Pd13Pt3 in Amm2 by r2SCAN + spin-orbit coupling → theoretical maximum energy product 22 kJ/m³, magnetic polarization J (spin only) 0.33 T